Measurements on GaSb (F-43m) find a thermal conductivity of 0.33 W/(cm K) (zincblende). According to r²SCAN, zincblende GaSb (temperature: 300) has a phonon thermal conductivity κph in the direction where it is highest, from the Boltzmann equation with r2SCAN at 300 K of 37.89 W/(m·K), a r2SCAN-BTE orientationally averaged lattice thermal conductivity at 300 K in the isotopically pure limit of 38.75 W/(m·K), a proportion of heat-carrying phonon scattering due to four-phonon interactions in an r2SCAN BTE calculation at 300 K of 18.8 %, a phonon mean-free-path at a normalised accumulated thermal conductivity of 0.5 at 300 K (Peierls–Boltzmann equation, r²SCAN) of 656.6 nm, a lattice thermal conductivity along the a axis at 300 K from the Boltzmann transport equation with r2SCAN of 37.89 W/(m·K) and a lattice contribution to the thermal conductivity along b at 300 K (Boltzmann transport, r2SCAN meta-GGA) of 37.89 W/(m·K).
At the r²SCAN level, Ge1 Se4 Zn2 [I-42m] shows a phonon thermal conductivity κph in the direction where it is highest, from the Boltzmann equation with r2SCAN at 300 K of 9.23 W/(m·K).
According to r²SCAN, N2 Sr2 Zn1 [I4/mmm] has a phonon thermal conductivity κph in the direction where it is highest, from the Boltzmann equation with r2SCAN at 300 K of 8.16 W/(m·K).
At the r²SCAN level, phenakite (Be2SiO4) shows a phonon thermal conductivity κph in the direction where it is highest, from the Boltzmann equation with r2SCAN at 300 K of 80.45 W/(m·K).
At the r²SCAN level, rutile ZnF2 [P42/mnm] (temperature: 300) shows a phonon thermal conductivity κph in the direction where it is highest, from the Boltzmann equation with r2SCAN at 300 K of 9.28 W/(m·K), a r2SCAN-BTE orientationally averaged lattice thermal conductivity at 300 K in the isotopically pure limit of 7.84 W/(m·K), a proportion of heat-carrying phonon scattering due to four-phonon interactions in an r2SCAN BTE calculation at 300 K of 12.4 %, a phonon mean-free-path at a normalised accumulated thermal conductivity of 0.5 at 300 K (Peierls–Boltzmann equation, r²SCAN) of 11.9 nm, a lattice thermal conductivity along the a axis at 300 K from the Boltzmann transport equation with r2SCAN of 6.99 W/(m·K) and a lattice contribution to the thermal conductivity along b at 300 K (Boltzmann transport, r2SCAN meta-GGA) of 6.99 W/(m·K).
At the r²SCAN level, ordered Cd0.25Zn0.75Se [I-42m] (temperature: 300) shows a phonon thermal conductivity κph in the direction where it is highest, from the Boltzmann equation with r2SCAN at 300 K of 8.36 W/(m·K), a r2SCAN-BTE orientationally averaged lattice thermal conductivity at 300 K in the isotopically pure limit of 8.44 W/(m·K), a proportion of heat-carrying phonon scattering due to four-phonon interactions in an r2SCAN BTE calculation at 300 K of 14.9 %, a phonon mean-free-path at a normalised accumulated thermal conductivity of 0.5 at 300 K (Peierls–Boltzmann equation, r²SCAN) of 141.9 nm, a lattice thermal conductivity along the a axis at 300 K from the Boltzmann transport equation with r2SCAN of 8.36 W/(m·K) and a lattice contribution to the thermal conductivity along b at 300 K (Boltzmann transport, r2SCAN meta-GGA) of 8.36 W/(m·K).
According to r²SCAN, N3 P1 Zn2 [Cmc21] (temperature: 300) has a phonon thermal conductivity κph in the direction where it is highest, from the Boltzmann equation with r2SCAN at 300 K of 34.01 W/(m·K), a r2SCAN-BTE orientationally averaged lattice thermal conductivity at 300 K in the isotopically pure limit of 31.50 W/(m·K), a proportion of heat-carrying phonon scattering due to four-phonon interactions in an r2SCAN BTE calculation at 300 K of 5.1 %, a phonon mean-free-path at a normalised accumulated thermal conductivity of 0.5 at 300 K (Peierls–Boltzmann equation, r²SCAN) of 331.0 nm, a lattice thermal conductivity along the a axis at 300 K from the Boltzmann transport equation with r2SCAN of 28.55 W/(m·K) and a lattice contribution to the thermal conductivity along b at 300 K (Boltzmann transport, r2SCAN meta-GGA) of 27.67 W/(m·K).
At the r²SCAN level, SrZrTeO6 [P312] shows a phonon thermal conductivity κph in the direction where it is highest, from the Boltzmann equation with r2SCAN at 300 K of 6.03 W/(m·K).